DFT results

monoclinic Al2Fe3B2 (space group P2/m, no. 10); r2SCAN meta-GGA; net magnetic moment: 0.00 μB per formula unit